Calculated properties

Formula & Space group & System & Functional & Remark & Result \\
\hline
ordered Cd$_{0.25}$Hg$_{0.75}$Te & R3m, No. 160 & - & DFT (PBEsol) & - & arithmetic mean of the Voigt and Reuss shear moduli 13.94 GPa; Young's modulus E in the Hill approximation 37.63 GPa; elastic stiffness constant C$_{11}$ 64.84 GPa; elastic stiffness constant C$_{12}$ 32.73 GPa; elastic stiffness constant C$_{13}$ 28.06 GPa; elastic stiffness constant C$_{33}$ 68.63 GPa \\
Cs3Hg2Br5Cl2 & I4/mmm & - & r2SCAN+rVV10 shifted to the HSE06 gap & - & real part of the refractive index at 589 nm with the electric field perpendicular to c 2.19; real part of the refractive index for E ∥ c at 589 nm 2.32 \\
AlNb$_{4}$Sb$_{2}$ & I4/mcm, No. 140 & - & DFT (r2SCAN) & - & atomic volume 20 Å^3/atom \\
Pd2AgAu & R3m & - & DFT (r2SCAN) & - & 4d-projected local density of states at the Fermi level per eV per palladium atom 1.15; 4d-projected local density of states at the Fermi level per eV per silver atom 0.044; 5d-projected local density of states at the Fermi level per eV per gold atom 0.083 \\
post-perovskite magnesium metagermanate & Cmcm, No. 63 & vacancy on the oxygen sublattice (V$_{O}$), Wyckoff site 8f, x = 0, y = 0.37, z = 0.56, optimal growth conditions for forming this defect & r2SCAN with HSE06 band edges & further charges may be stable & defect formation energy of the +2 charge state for E$_{F}$ at the valence band edge -3.94 eV; defect formation energy of the +1 charge state for E$_{F}$ at the valence band edge -0.82 eV; defect formation energy of the 0 charge state for E$_{F}$ at the valence band edge 2.05 eV; defect formation energy of the -1 charge state for E$_{F}$ at the valence band edge 6.60 eV; defect formation energy of the -2 charge state for E$_{F}$ at the valence band edge 11.13 eV \\
AuSr$_{2}$F$_{6}$ & Cmce, No. 64 & - & hybrid DFT (HSE06) & - & max. abs. magnetic moment per Au atom (within atomic spheres) 0.61 μ_B \\
C10H12N4O5 & P-1 & - & r2SCAN+rVV10 & - & hole effective mass at 3° from [1$\bar{1}$0] 6.4 mₑ; effective hole mass along a direction tilted 20° from the c axis 38 mₑ; hole effective mass at 10° from [111] 47 mₑ \\
a-Al$_{40}$O$_{60}$ (at.%) & - & interstitial iron atom (Fe$_{i}$) & hybrid DFT (HSE06) & this method failed its lab check; a learned potential made the glass & standard deviation of the (+3/+2) charge transition level above the VBM across sites 0.36 eV; standard deviation of the (+2/+1) charge transition level above the VBM across sites 0.52 eV; standard deviation of the (+1/0) charge transition level above the VBM across sites 0.37 eV \\